Calculated properties

* In2TeS (space group #69): DFT-r2SCAN cell volume 965.8 Å³, number of formula units Z 8, volume per atom 30.18 Å³
* Co3Fe5 (space group #155): DFT-PBEsol conventional cell volume (hexagonal axes) 267.2 Å³, number of atoms in the cell 24
* RuKF6 (space group #148): DFT-r2SCAN (remark: doubtful) cell volume V (hexagonal axes) 492.8 Å³, number of formula units Z 3
* FrICl2 (space group #166): PET-MAD-S 1.6 (machine-learned potential) unit cell volume (hexagonal axes) 423.1 Å³, number of formula units Z 3
* Cd3SbBr3 (space group #221): mBEEF volume of the unit cell (Z = 1) 202.2 Å³, volume per atom 28.89 Å³
* chalcopyrite ZnGeAs2 (space group #122): DFT-HSE06 cell volume V 364.3 Å³, number of atoms in the cell 16
* Na2CO3 (space group Cc): PBE0 volume of the unit cell (24 atoms) 277.9 Å³
* CaNa4Sb2 (space group #166): r²SCAN+rVV10 unit cell volume (hexagonal axes) 589.7 Å³, number of formula units Z 3, volume per atom 28.08 Å³
* TiBaO3 (space group #38): DFT-r2SCAN unit cell volume (Z = 2) 129.7 Å³
* MoW2Te6 (space group #156): r²SCAN+rVV10 volume of the unit cell (9 atoms) 233.0 Å³
* Au3Pd4Sc (space group #139): DFT-r2SCAN unit cell volume 260.2 Å³, number of formula units Z 2
* InSe (space group #166): r²SCAN+D3(BJ) cell volume (hexagonal axes, 12 atoms) 356.6 Å³, volume per atom 29.71 Å³
* SiO2 (space group Fd-3m): PET-OMAD-S+D3(BJ) (machine-learned potential) conventional cell volume (Z = 8) 408.8 Å³
* ZnAg4Sr2Ge3 (space group #115): DFT-PBEsol unit cell volume 209.5 Å³, number of formula units Z 1, volume per atom 20.95 Å³
* In3Ti5 (space group #65): DFT-HSE06 volume of the unit cell (16 atoms) 296.4 Å³
* TiSe (space group #187): DFT-r2SCAN cell volume 34.30 Å³, number of formula units Z 1, volume per atom 17.15 Å³
* AgCs2P7 (space group #1): DFT-r2SCAN volume of the unit cell 375.4 Å³, number of atoms in the cell 10, volume per atom 37.54 Å³
* ordered AlP0.75Sb0.25 (space group #156): WC unit-cell volume (8 atoms) 182.2 Å³
* CuGa3P2Se2 (space group P-4m2): MACE-MPA-0 (machine-learned potential) unit cell volume 174.2 Å³, number of formula units Z 1
* Zr3O2 (space group #167): DFT-r2SCAN unit cell volume (hexagonal axes, 30 atoms) 431.4 Å³, volume per atom 14.38 Å³
* KCsO2Cl (space group #8): DFT-HSE06 unit-cell volume 279.1 Å³, number of atoms in the cell 10, volume per atom 27.91 Å³
* Fe4Ge (space group #87): DFT-r2SCAN cell volume 121.5 Å³, number of formula units Z 2
* Ag2BaP4 (space group #70): DFT-PBEsol cell volume 1215 Å³, number of formula units Z 8
* ordered PdGe0.5Si0.5 (space group #31): PET-OMat-S (machine-learned potential) unit-cell volume (8 atoms) 126.7 Å³